Computed values

Sr2PtSb2 (No. 12) was studied in r2SCAN+rVV10, where its absorption cross section per unit volume of a small sphere in water from 400 to 700 nm equals 17 μm²/μm³ and its absorption cross section per unit volume of a small sphere in water from 700 to 1350 nm equals 6.8 μm²/μm³.
Sr2Au3Sn6 (P-62m) was studied in r2SCAN meta-GGA, where its absorption cross section per unit volume of a small sphere in water from 400 to 700 nm equals 13 μm²/μm³ and its absorption cross section per unit volume of a small sphere in water from 700 to 1350 nm equals 4.5 μm²/μm³.
Within r2SCAN meta-GGA, Mg14CuZn (No. 187) is found to have an absorption cross section per unit volume of a small sphere in water from 400 to 700 nm of 4.9 μm²/μm³ and an absorption cross section per unit volume of a small sphere in water from 700 to 1350 nm of 1.3 μm²/μm³.
Within r2SCAN meta-GGA, Nb2PdAu (No. 123) is found to have an absorption cross section per unit volume of a small sphere in water from 400 to 700 nm of 16 μm²/μm³ and an absorption cross section per unit volume of a small sphere in water from 700 to 1350 nm of 3.9 μm²/μm³.
Within r2SCAN meta-GGA, Sc6BSe5 (No. 12) is found to have an absorption cross section per unit volume of a small sphere in water from 400 to 700 nm of 15 μm²/μm³ and an absorption cross section per unit volume of a small sphere in water from 700 to 1350 nm of 13 μm²/μm³.
Within r2SCAN meta-GGA, ordered MgHf0.5Zr0.5 (No. 11) is found to have an absorption cross section per unit volume of a small sphere in water from 400 to 700 nm of 14 μm²/μm³ and an absorption cross section per unit volume of a small sphere in water from 700 to 1350 nm of 4.7 μm²/μm³.
MgRuIn4 (No. 140) was studied in r2SCAN meta-GGA, where its absorption cross section per unit volume of a small sphere in water from 400 to 700 nm equals 12 μm²/μm³ and its absorption cross section per unit volume of a small sphere in water from 700 to 1350 nm equals 5.5 μm²/μm³.
CoIr3 (No. 187) was studied in r2SCAN meta-GGA, where its absorption cross section per unit volume of a small sphere in water from 400 to 700 nm equals 8.6 μm²/μm³ and its absorption cross section per unit volume of a small sphere in water from 700 to 1350 nm equals 2.4 μm²/μm³.
Within r2SCAN meta-GGA, Hf2Rh5Ir (Pbam) is found to have an absorption cross section per unit volume of a small sphere in water from 400 to 700 nm of 12 μm²/μm³ and an absorption cross section per unit volume of a small sphere in water from 700 to 1350 nm of 3.6 μm²/μm³.
Pd7Bi2SbAs2 (No. 139) was studied in r2SCAN meta-GGA, where its absorption cross section per unit volume of a small sphere in water from 400 to 700 nm equals 18 μm²/μm³ and its absorption cross section per unit volume of a small sphere in water from 700 to 1350 nm equals 3.8 μm²/μm³.
Ti2CTe (No. 194) was studied in r2SCAN meta-GGA, where its absorption cross section per unit volume of a small sphere in water from 400 to 700 nm equals 16 μm²/μm³ and its absorption cross section per unit volume of a small sphere in water from 700 to 1350 nm equals 6.6 μm²/μm³.
Within r2SCAN meta-GGA, Mg4Ga2Bi (I-4m2) is found to have an absorption cross section per unit volume of a small sphere in water from 400 to 700 nm of 12 μm²/μm³ and an absorption cross section per unit volume of a small sphere in water from 700 to 1350 nm of 4.2 μm²/μm³.
LaIrGa5 (No. 123) was studied in r2SCAN meta-GGA, where its absorption cross section per unit volume of a small sphere in water from 400 to 700 nm equals 16 μm²/μm³ and its absorption cross section per unit volume of a small sphere in water from 700 to 1350 nm equals 5.1 μm²/μm³.
Within r2SCAN meta-GGA, Sr2CaPd2 (P4/mbm) is found to have an absorption cross section per unit volume of a small sphere in water from 400 to 700 nm of 28 μm²/μm³ and an absorption cross section per unit volume of a small sphere in water from 700 to 1350 nm of 7.1 μm²/μm³.
Within r2SCAN meta-GGA, WPt14Cu (No. 123) is found to have an absorption cross section per unit volume of a small sphere in water from 400 to 700 nm of 10 μm²/μm³ and an absorption cross section per unit volume of a small sphere in water from 700 to 1350 nm of 2.1 μm²/μm³.
Ca4Au3Sn (No. 25) was studied in r2SCAN meta-GGA, where its absorption cross section per unit volume of a small sphere in water from 400 to 700 nm equals 30 μm²/μm³ and its absorption cross section per unit volume of a small sphere in water from 700 to 1350 nm equals 7.6 μm²/μm³.
Within r2SCAN meta-GGA, ErCoC2 (No. 38) is found to have an absorption cross section per unit volume of a small sphere in water from 400 to 700 nm of 12 μm²/μm³ and an absorption cross section per unit volume of a small sphere in water from 700 to 1350 nm of 8.6 μm²/μm³.
Mg2IrBi (No. 123) was studied in r2SCAN meta-GGA, where its absorption cross section per unit volume of a small sphere in water from 400 to 700 nm equals 20 μm²/μm³ and its absorption cross section per unit volume of a small sphere in water from 700 to 1350 nm equals 3.8 μm²/μm³.
ScSi2 (No. 141) was studied in r2SCAN meta-GGA, where its absorption cross section per unit volume of a small sphere in water from 400 to 700 nm equals 14 μm²/μm³ and its absorption cross section per unit volume of a small sphere in water from 700 to 1350 nm equals 6.4 μm²/μm³.
Within r2SCAN meta-GGA, Y2Au15In2 (No. 166) is found to have an absorption cross section per unit volume of a small sphere in water from 400 to 700 nm of 23 μm²/μm³ and an absorption cross section per unit volume of a small sphere in water from 700 to 1350 nm of 3.3 μm²/μm³.
Within r2SCAN meta-GGA, Mg3Pd2Au (P4/mmm) is found to have an absorption cross section per unit volume of a small sphere in water from 400 to 700 nm of 25 μm²/μm³ and an absorption cross section per unit volume of a small sphere in water from 700 to 1350 nm of 1.7 μm²/μm³.
Zr2AuZn2 (No. 12) was studied in r2SCAN meta-GGA, where its absorption cross section per unit volume of a small sphere in water from 400 to 700 nm equals 17 μm²/μm³ and its absorption cross section per unit volume of a small sphere in water from 700 to 1350 nm equals 5.2 μm²/μm³.
Within r2SCAN meta-GGA, Ba8PtAu4 (No. 166) is found to have an absorption cross section per unit volume of a small sphere in water from 400 to 700 nm of 52 μm²/μm³ and an absorption cross section per unit volume of a small sphere in water from 700 to 1350 nm of 7.6 μm²/μm³.
Within r2SCAN meta-GGA, EuFe4Al8 (No. 139) is found to have an absorption cross section per unit volume of a small sphere in water from 400 to 700 nm of 14 μm²/μm³ and an absorption cross section per unit volume of a small sphere in water from 700 to 1350 nm of 5.7 μm²/μm³.